Simulation summary

Zr30BeIn4CBi18 (P31m), element: C; a learned potential, harmonic, on a structure that the potential relaxed and DFT didn't; upper edge divided by lower edge of the lowest-frequency gap in the phonon spectrum computed with a machine-learning force field (1 without a gap): 1.72; ZPE (MLIP): 27.1 meV/atom; harmonic lattice entropy at 298 K from ML force field phonons: 2020 J/(mol K); MLIP-predicted mean carbon phonon frequency: 416 cm-1; rms displacement of C along one axis at 298 K from a machine-learned potential: 0.086 Å
platinum germanide (Pt4Ge) (I4/mmm); PET-MAD, harmonic, on a structure that the potential relaxed and DFT didn't; upper edge divided by lower edge of the lowest-frequency gap in the phonon spectrum computed with a machine-learning force field (1 without a gap): 1.2; ZPE (MLIP): 23.3 meV/atom; harmonic lattice entropy at 298 K from ML force field phonons: 206.5 J/(mol K)
rhodium niobium oxide (RhNb2O7) (P2_1/c); PET-OMat, harmonic, on a structure that the potential relaxed and DFT didn't; upper edge divided by lower edge of the lowest-frequency gap in the phonon spectrum computed with a machine-learning force field (1 without a gap): 1; ZPE (MLIP): 68.8 meV/atom; harmonic lattice entropy at 298 K from ML force field phonons: 182 J/(mol K)
Cu3SF (P31c); PET-MAD, harmonic, on a structure that the potential relaxed and DFT didn't; upper edge divided by lower edge of the lowest-frequency gap in the phonon spectrum computed with a machine-learning force field (1 without a gap): 1.31; ZPE (MLIP): 34.3 meV/atom; harmonic lattice entropy at 298 K from ML force field phonons: 175.0 J/(mol K)
Sc3Se3S (Cm); a learned potential, harmonic, on a structure that the potential relaxed and DFT didn't; upper edge divided by lower edge of the lowest-frequency gap in the phonon spectrum computed with a machine-learning force field (1 without a gap): 1; ZPE (MLIP): 35.1 meV/atom; harmonic lattice entropy at 298 K from ML force field phonons: 212.8 J/(mol K)
Na3Li3Fe3P4O16 (I2_13); a learned potential, harmonic, on a structure that the potential relaxed and DFT didn't; upper edge divided by lower edge of the lowest-frequency gap in the phonon spectrum computed with a machine-learning force field (1 without a gap): 1.08; ZPE (MLIP): 81.7 meV/atom; harmonic lattice entropy at 298 K from ML force field phonons: 554 J/(mol K)
NaMgBO3 (C2/c); a learned potential, harmonic, on a structure that the potential relaxed and DFT didn't; upper edge divided by lower edge of the lowest-frequency gap in the phonon spectrum computed with a machine-learning force field (1 without a gap): 1.12; ZPE (MLIP): 90.1 meV/atom; harmonic lattice entropy at 298 K from ML force field phonons: 98.4 J/(mol K)
barium yttrium indium oxide (Ba3YIn2O4) (P-42_1m); a learned potential, harmonic, on a structure that the potential relaxed and DFT didn't; upper edge divided by lower edge of the lowest-frequency gap in the phonon spectrum computed with a machine-learning force field (1 without a gap): 1.08; ZPE (MLIP): 35.8 meV/atom; harmonic lattice entropy at 298 K from ML force field phonons: 351 J/(mol K)
bismuth oxide (Bi2O3) (P3); a learned potential, harmonic, on a structure that the potential relaxed and DFT didn't; upper edge divided by lower edge of the lowest-frequency gap in the phonon spectrum computed with a machine-learning force field (1 without a gap): 1; ZPE (MLIP): 47.4 meV/atom; harmonic lattice entropy at 298 K from ML force field phonons: 145.5 J/(mol K); vs experimental value: Bi2O3 (monoclinic, P21/c): standard entropy = 151.5 J/(mol K) (298 K)
Sc2Pt6Ga15 intermetallic (Cmcm), element: Sc; a learned potential, harmonic, on a structure that the potential relaxed and DFT didn't; upper edge divided by lower edge of the lowest-frequency gap in the phonon spectrum computed with a machine-learning force field (1 without a gap): 1.06; ZPE (MLIP): 28.1 meV/atom; harmonic lattice entropy at 298 K from ML force field phonons: 823 J/(mol K); MLIP-predicted mean scandium phonon frequency: 161 cm-1; rms displacement of Sc along one axis at 298 K from a machine-learned potential: 0.095 Å
SrMg3In (P4/nmm); a learned potential, harmonic, on a structure that the potential relaxed and DFT didn't; upper edge divided by lower edge of the lowest-frequency gap in the phonon spectrum computed with a machine-learning force field (1 without a gap): 1; ZPE (MLIP): 26.4 meV/atom; harmonic lattice entropy at 298 K from ML force field phonons: 189.5 J/(mol K)
yttrium nickel carbide (YNiC2) (Amm2), element: Y; a learned potential, harmonic, on a structure that the potential relaxed and DFT didn't; upper edge divided by lower edge of the lowest-frequency gap in the phonon spectrum computed with a machine-learning force field (1 without a gap): 1.09; ZPE (MLIP): 75.1 meV/atom; harmonic lattice entropy at 298 K from ML force field phonons: 76.0 J/(mol K); MLIP-predicted mean yttrium phonon frequency: 166 cm-1; rms displacement of Y along one axis at 298 K from a machine-learned potential: 0.063 Å